Calculated properties

Pd3CuSn8 (space group Pm-3m) by DFT (r2SCAN) → volume 22.6 Å³ per atom